monoclinic gallium(III) oxide, silicon-on-gallium substitution next to a beryllium-on-gallium substitution by PBE0 → binding energy (positive if they attract) (Be_Ga(0) + Si_Ga(+1) → Be_Ga–Si_Ga(+1)) -0.02 eV, binding energy (positive if they attract) (Be_Ga(-1) + Si_Ga(+1) → Be_Ga–Si_Ga(0)) 0.35 eV
bixbyite indium(III) oxide (space group Ia3̄, cubic), fluorine interstitial next to a germanium-on-indium substitution by PBE0 (remark: Ge_In–F_i can rearrange into a lower defect; F_i can rearrange into a lower defect) → binding energy (positive if they attract) (Ge_In(+1) + F_i(0) → Ge_In–F_i(+1)) 0.33 eV, binding energy (positive if they attract) (Ge_In(+1) + F_i(-1) → Ge_In–F_i(0)) 0.63 eV
alpha-aluminum oxide (space group R3̄c, rhombohedral), titanium-on-aluminum substitution next to a gallium-on-aluminum substitution by PBE0 (remark: some electrons of Ga_Al(-2) may be the host's own) → binding energy (positive if they attract) (Ga_Al(-2) + Ti_Al(-1) → Ga_Al–Ti_Al(-3)) -0.58 eV
wurtzite aluminum nitride (space group P6₃mc, hexagonal), aluminum vacancy next to a magnesium-on-aluminum substitution by DFT-HSE06 (remark: Mg_Al–v_Al(-4) may not be converged; Mg_Al–v_Al can rearrange into a lower defect; v_Al can rearrange into a lower defect) → binding energy (positive if they attract) (Fermi level at the conduction band's bottom) -1.35 eV
cubic Y2O3 (space group Ia-3), Al on Y's site next to Ge on Y's site by DFT-HSE06 (remark: the host may rearrange around Al_Y–Ge_Y(+3)) → binding energy (positive if they attract) (Al_Y(+2) + Ge_Y(+1) → Al_Y–Ge_Y(+3)) 0.41 eV
diamond cubic silicon (space group Fd3̄m, cubic), vacancy next to a substitutional sulfur dopant by DFT-r2SCAN → binding energy (positive if they attract) (S_Si(+1) + v_Si(0) → S_Si–v_Si(+1)) 2.45 eV, binding energy (positive if they attract) (S_Si(+1) + v_Si(-1) → S_Si–v_Si(0)) 2.57 eV, binding energy (positive if they attract) (S_Si(0) + v_Si(-1) → S_Si–v_Si(-1)) 2.34 eV
HfSiO4 (space group I41/amd), N on O's site next to P on Si's site by PBE0 (remark: N_O–P_Si(+5) may not be converged) → binding energy (positive if they attract) (N_O(+4) + P_Si(+1) → N_O–P_Si(+5)) -0.74 eV
m-hafnia, tungsten-on-hafnium substitution next to a carbon-on-oxygen substitution by DFT-HSE06 (remark: the host may rearrange around C_O–W_Hf(+4); C_O–W_Hf can rearrange into a lower defect) → binding energy (positive if they attract) (C_O(+3) + W_Hf(+1) → C_O–W_Hf(+4)) 0.47 eV
quartz (silicon dioxide) (space group P3₂21, trigonal), hydrogen interstitial next to a zirconium-on-silicon substitution by DFT-HSE06 → binding energy (positive if they attract) (Fermi level at the valence band's top) 0.36 eV, binding energy (positive if they attract) (Fermi level at mid-gap) 0.36 eV, binding energy (positive if they attract) (Fermi level at the conduction band's bottom) 0.50 eV, binding energy (positive if they attract) (between neutral defects) 0.32 eV
monoclinic ZrO2 (space group P21/c), C on O's site next to Cl on O's site by DFT-HSE06 (remark: a level of C_O–Cl_O may be missing) → binding energy (positive if they attract) (Fermi level at mid-gap) -0.08 eV, binding energy (positive if they attract) (Fermi level at the conduction band's bottom) 0.25 eV, binding energy (positive if they attract) (between neutral defects) 2.36 eV
wurtzite GaN (space group P63mc), C on N's site next to Cd on Ga's site by DFT-r2SCAN → binding energy (positive if they attract) (C_N(+1) + Cd_Ga(+1) → C_N–Cd_Ga(+2)) 1.77 eV, binding energy (positive if they attract) (C_N(0) + Cd_Ga(-1) → C_N–Cd_Ga(-1)) 0.52 eV, binding energy (positive if they attract) (C_N(-1) + Cd_Ga(-1) → C_N–Cd_Ga(-2)) -0.85 eV
zincblende gallium(III) arsenide, hydrogen interstitial next to a copper-on-gallium substitution by DFT-r2SCAN → binding energy (positive if they attract) (Cu_Ga(-1) + H_i(+1) → Cu_Ga–H_i(0)) 1.03 eV, binding energy (positive if they attract) (Cu_Ga(-2) + H_i(+1) → Cu_Ga–H_i(-1)) 1.33 eV
MgO (space group Fm-3m), Na on Mg's site next to Sc on Mg's site by DFT-r2SCAN → binding energy (positive if they attract) (Na_Mg(-1) + Sc_Mg(+1) → Na_Mg–Sc_Mg(0)) 0.52 eV
zincblende gallium(III) phosphide, silicon-on-gallium substitution next to an oxygen-on-phosphorus substitution by DFT-r2SCAN → binding energy (positive if they attract) (O_P(+1) + Si_Ga(+1) → O_P–Si_Ga(+2)) -0.03 eV, binding energy (positive if they attract) (O_P(-1) + Si_Ga(+1) → O_P–Si_Ga(0)) 0.98 eV
β-silicon nitride (space group P6₃/m, hexagonal), silicon vacancy next to a hafnium-on-silicon substitution by DFT-HSE06 (remark: Hf_Si–v_Si(0) can rearrange into a lower defect; the host may rearrange around Hf_Si–v_Si(0); Hf_Si–v_Si can rearrange into a lower defect; v_Si can rearrange into a lower defect) → binding energy (positive if they attract) (Hf_Si(0) + v_Si(0) → Hf_Si–v_Si(0)) 1.82 eV
diamond-cubic germanium, hydrogen interstitial next to a substitutional carbon dopant by DFT-r2SCAN → binding energy (positive if they attract) (C_Ge(0) + H_i(-1) → C_Ge–H_i(-1)) 1.31 eV